formula	space group	measured	functional	remark	result
non-crystalline Hf0.56Ta0.34Ba0.1O2.07	-	-	r²SCAN+rVV10	a learned potential made the glass	volumetric mass density 8.49 g/cm3
tetragonal Mn2LaBa2O7	I4/mmm	-	r²SCAN	-	crystal density 6.55 g/cm3; E_hull (compound itself excluded from the hull) -2 meV/atom; E_coh 5.71 eV per atom; N(EF) 0.05 per eV per atom
monoclinic SnNiY2Se6	P2_1/c	-	r²SCAN+rVV10	-	crystal density 6.33 g/cm3; E_hull (compound itself excluded from the hull) 97 meV/atom; E_coh 4.54 eV per atom
BiGa2Se4	P4/nnc	-	r²SCAN+rVV10	-	crystal density 5.85 g/cm3; E_hull (compound itself excluded from the hull) -29 meV/atom; E_coh 3.40 eV per atom
rhombohedral AlW4	R-3m	-	r²SCAN	-	crystal density 16.18 g/cm3; E_coh 7.10 eV per atom; N(EF) 0.448 per eV per atom
cubic SnFe4Sc	F-43m	-	r²SCAN	-	crystal density 7.18 g/cm3
Rb2CaCoCl6	R-3m	-	r²SCAN+U+rVV10	-	crystal density 3.01 g/cm3
orthorhombic ordered Mg0.25Cd0.5Zn0.25Te	Amm2	-	r²SCAN	-	crystal density 5.168 g/cm3; mean distance to the closest neighbouring atom 2.735 angstrom; a-axis lattice constant 4.537 angstrom; lattice constant b 9.098 angstrom; c-axis lattice parameter 12.84 angstrom; average of the 4 shortest interatomic distances from the Te site 2.783 angstrom
rhombohedral Co2Sc4Li	R-3m	-	GGA-PBEsol	-	crystal density 4.195 g/cm3; mean distance to the closest neighbouring atom 2.616 angstrom; a-axis lattice constant 4.469 angstrom; c-axis lattice parameter 20.91 angstrom; average of the 11 shortest interatomic distances from the Co site 2.804 angstrom
monoclinic BiIO7S	P2_1/c	-	r²SCAN	-	crystal density 6.01 g/cm3; E_hull (compound itself excluded from the hull) -8 meV/atom; E_coh 3.70 eV per atom
rhombohedral SiAs	R-3m	SiAs (C2/m): density 3.76 g/cm³	r²SCAN+D3(BJ)	-	crystal density 3.784 g/cm3; mean distance to the closest neighbouring atom 2.345 angstrom; average distance d_avg from Si to the 4 nearest atoms 2.358 angstrom
V5O6	P3112	-	r²SCAN	-	crystal density 5.25 g/cm3; E_coh 6.13 eV per atom
hexagonal RbUS2O8	P6_3/mmc	-	r²SCAN+U	-	crystal density 4.95 g/cm3
non-crystalline Co9Hf16N10Ni65	-	-	r²SCAN	a learned potential made the glass	mass per unit volume 10.318 g/cm3; E_form -0.254 eV per atom
non-crystalline Al0.62La0.31Sc0.07O1.5	-	-	r²SCAN+rVV10	a learned potential made the glass	volumetric mass density 4.40 g/cm3
tetragonal Si2BAs	P-42c	-	r²SCAN	-	crystal density 3.63 g/cm3; E_hull (compound itself excluded from the hull) 28 meV/atom; N(EF) 0.02 per eV per atom